H-LaBO₃, H interstitial defect, in the growth environment that most promotes this defect
functional: r2SCAN with HSE06 band edges
E_form at the VBM (q = +1): -1.62 eV
E_form at the VBM (q = -1): 4.85 eV

AgPO₃ (space group P2₁/c), Ag vacancy, in the growth environment that most promotes this defect
functional: r2SCAN with HSE06 band edges
remark: further charges may be stable
E_form at the VBM (q = 0): 0.59 eV
E_form at the VBM (q = -1): 1.75 eV

K₂HfH₆ (space group P6̄2m), substitutional Co impurity at the Hf site, μi fixed by the host's decomposition phases
functional: r2SCAN with HSE06 band edges
remark: further charges may be stable
E_form at the VBM (q = +3): -0.25 eV
E_form at the VBM (q = +2): 0.30 eV
E_form at the VBM (q = +1): 1.18 eV
E_form at the VBM (q = 0): 4.03 eV
E_form at the VBM (q = -1): 7.01 eV
E_form at the VBM (q = -2): 11.74 eV

BaSb₂B₂O₇ (space group R32), O vacancy, Wyckoff position 3b at (0, 0, 0.5), most favourable chemical potential limit for the defect
functional: r2SCAN with HSE06 band edges
remark: further charges may be stable
E_form at the VBM (q = +2): -3.36 eV
E_form at the VBM (q = +1): -0.40 eV
E_form at the VBM (q = 0): 2.71 eV

alpha-V₂O₅, interstitial O, in the growth environment that most promotes this defect
functional: r2SCAN+rVV10 with HSE06 band edges
remark: further charges may be stable
E_form at the VBM (q = 0): 1.85 eV
E_form at the VBM (q = -2): 7.11 eV

Na₂PbI₄ (space group Cmmm), Pb vacancy, in the growth environment that most promotes this defect
functional: r2SCAN+rVV10 with HSE06 band edges
E_form at the VBM (q = +2): 3.26 eV
E_form at the VBM (q = +1): 3.26 eV
E_form at the VBM (q = -1): 3.87 eV
E_form at the VBM (q = -2): 5.21 eV

Cd₄Te₂SeS (space group I4̄2m), Se vacancy, in the growth environment that most promotes this defect
functional: r2SCAN+rVV10 with HSE06 band edges
remark: further charges may be stable
E_form at the VBM (q = +2): -0.33 eV
E_form at the VBM (q = 0): 1.46 eV

PbB4O7 (space group Pmn21), interstitial H, in the growth that favours it most
functional: r2SCAN with HSE06 band edges
E_form at the VBM (q = +1): -1.51 eV
E_form at the VBM (q = -1): 6.74 eV

Bi₂Si₃O₉ (space group P6₃/m), O vacancy, lattice site 6h, frac. coords 0.06 0.81 0.25, in the growth limit where the defect forms most readily
functional: r2SCAN with HSE06 band edges
remark: further charges may be stable
E_form at the VBM (q = +2): -1.17 eV
E_form at the VBM (q = +1): 1.24 eV
E_form at the VBM (q = 0): 3.43 eV
E_form at the VBM (q = -1): 8.08 eV

hexagonal GaTe (space group P63/mmc), F on Te's site, in the growth that favours it most
functional: r2SCAN+rVV10 with HSE06 band edges
E_form at the VBM (q = +1): 1.77 eV
E_form at the VBM (q = 0): 1.86 eV
E_form at the VBM (q = -1): 2.03 eV

ε-In₂S₃, interstitial In, in the growth environment that most promotes this defect
functional: r2SCAN with HSE06 band edges
remark: further charges may be stable
E_form at the VBM (q = +3): -3.52 eV
E_form at the VBM (q = +2): -2.17 eV
E_form at the VBM (q = +1): -0.80 eV
E_form at the VBM (q = 0): 0.59 eV

KTP-type KSnO(PO₄), O vacancy, Wyckoff 4a (0.24, 0.54, 0.68), at the chemical potential limit that most favors the defect
functional: r2SCAN with HSE06 band edges
E_form at the VBM (q = +2): -3.67 eV
E_form at the VBM (q = +1): -1.19 eV
E_form at the VBM (q = 0): 0.93 eV
E_form at the VBM (q = -1): 5.52 eV
E_form at the VBM (q = -2): 10.28 eV

Mg₃HgS₄ (space group P4̄3m), Mg vacancy, in the growth environment that most promotes this defect
functional: r2SCAN with HSE06 band edges
remark: further charges may be stable
E_form at the VBM (q = +4): -0.27 eV
E_form at the VBM (q = +3): 0.17 eV
E_form at the VBM (q = +2): 0.46 eV
E_form at the VBM (q = 0): 2.48 eV
E_form at the VBM (q = -1): 3.73 eV
E_form at the VBM (q = -2): 5.53 eV

double perovskite Ba₂YSbO₆, substitutional Si impurity at the Sb site, in the growth environment that most promotes this defect
functional: r2SCAN with HSE06 band edges
remark: further charges may be stable
E_form at the VBM (q = 0): 3.04 eV
E_form at the VBM (q = -1): 4.45 eV

O3-NaRhO₂, O vacancy, in the growth environment that most promotes this defect
functional: r2SCAN with HSE06 band edges
E_form at the VBM (q = 0): 1.02 eV
E_form at the VBM (q = -1): 3.45 eV
E_form at the VBM (q = -2): 6.32 eV

BaCa₂MgSi₂O₈ (space group P3̄), substitutional Al impurity at the Si site, in the growth environment that most promotes this defect
functional: r2SCAN with HSE06 band edges
E_form at the VBM (q = +2): 1.93 eV
E_form at the VBM (q = +1): 1.76 eV
E_form at the VBM (q = 0): 1.83 eV
E_form at the VBM (q = -1): 3.20 eV

HoAsO₄ (space group I4₁/amd), As vacancy, in the growth environment that most promotes this defect
functional: r2SCAN with HSE06 band edges
E_form at the VBM (q = +2): 1.61 eV
E_form at the VBM (q = +1): 3.33 eV
E_form at the VBM (q = 0): 6.46 eV
E_form at the VBM (q = -1): 9.87 eV
E_form at the VBM (q = -2): 13.80 eV

scheelite LuNbO₄ (space group I4₁/a), substitutional Zr impurity at the Lu site, in the growth environment that most promotes this defect
functional: r2SCAN with HSE06 band edges
remark: further charges may be stable
E_form at the VBM (q = +1): -3.85 eV
E_form at the VBM (q = 0): 0.53 eV

Y₂S₃ (space group Pnma), interstitial S, in the growth environment that most promotes this defect
functional: r2SCAN with HSE06 band edges
remark: further charges may be stable
E_form at the VBM (q = +2): 0.21 eV
E_form at the VBM (q = +1): 1.05 eV
E_form at the VBM (q = 0): 1.72 eV

In₂TeO₆ (space group P321), interstitial O, in the growth environment that most promotes this defect
functional: r2SCAN with HSE06 band edges
E_form at the VBM (q = +2): 1.30 eV
E_form at the VBM (q = +1): 1.98 eV
E_form at the VBM (q = 0): 3.65 eV
E_form at the VBM (q = -1): 6.74 eV
E_form at the VBM (q = -2): 9.59 eV

KCuZrSe₃ (space group Cmcm), substitutional Al impurity at the Zr site, in the growth environment that most promotes this defect
functional: r2SCAN with HSE06 band edges
E_form at the VBM (q = 0): 1.15 eV
E_form at the VBM (q = -1): 1.15 eV

HfAs₂O₇ (space group P2₁/c), interstitial As, in the growth environment that most promotes this defect
functional: r2SCAN with HSE06 band edges
remark: further charges may be stable
E_form at the VBM (q = +3): -5.49 eV
E_form at the VBM (q = +2): -3.41 eV
E_form at the VBM (q = +1): -0.06 eV
E_form at the VBM (q = 0): 3.85 eV
E_form at the VBM (q = -1): 7.62 eV
E_form at the VBM (q = -2): 12.44 eV

ZnBeTe2 (space group Pmn21), Zn on Te's site, site 2a at 0 0.1 0.38, in the growth that favours it most
functional: r2SCAN+rVV10 with HSE06 band edges
E_form at the VBM (q = +2): 1.86 eV
E_form at the VBM (q = +1): 2.24 eV
E_form at the VBM (q = 0): 2.95 eV
E_form at the VBM (q = -1): 4.16 eV
E_form at the VBM (q = -2): 6.05 eV
E_form at the VBM (q = -3): 8.84 eV

wolframite InTaO₄ (space group P2/c), O vacancy, 4g (0.24, 0.12, 0.6), in the defect's most favourable growth limit
functional: r2SCAN with HSE06 band edges
remark: further charges may be stable
E_form at the VBM (q = +2): -4.38 eV
E_form at the VBM (q = +1): -1.08 eV
E_form at the VBM (q = 0): 2.14 eV
E_form at the VBM (q = -1): 6.90 eV
E_form at the VBM (q = -2): 11.81 eV